First-principles data

We ran r2SCAN with HSE06 band edges on interstitial H (H_i) in indium monosulfide (InS) (Pnnm, #58) and found that its transition level (+/-) above Ev is 1.71 eV and its transition level (+/-) below Ec is 0.49 eV.
When Ti5Co2ZnC5 (P4/mmm, #123) (double counting: fixed, bands: pbesol, kelvin: 600) is calculated with PBEsol+DMFT at 600 K with a fixed double counting, paramagnetic, the paramagnetic DMFT band gap is 0.0 eV, the ratio of the DMFT effective mass to the band mass is 1.65, the Sommerfeld coefficient γ per formula unit from DMFT is 21.5 mJ/(mol K²), the largest long-lived local moment of the paramagnet along a single axis from dynamical mean-field theory is 0.51 μB and the largest equal-time local moment ⟨m_z²⟩^(1/2) from dynamical mean-field theory (DMFT) is 1.52 μB.
We ran r2SCAN shifted to the HSE06 gap with spin–orbit coupling on BaAlPbH (P3m1, #156) and found that its n∞ is 3.95, its ε∞ is 15.6, its RI at 589 nm is 4.37, its Δn(λ → ∞) is 0.932, its optical birefringence at 589 nm is 0.501 and its lowest photon energy with direct absorption coefficient α_dir ≥ 1 μm⁻¹ is 0.61 eV.
When TmNi4Cd (F-43m, #216) is calculated with DFT-r2SCAN, the bulk modulus is 152 GPa.